Calculated properties

LiAl2 [No. 139] (wavelength: 633, thickness: 10) was studied in PBEsol, where its mean absorption cross section per unit volume of a small sphere in water at wavelengths from 400 to 700 nm equals 4.6 μm² per μm³, its mean absorption cross section per unit volume of a small sphere in water at wavelengths from 700 to 1350 nm equals 3.3 μm² per μm³ and its imaginary part of the interband dielectric function averaged over 800–2500 nm equals 25.3.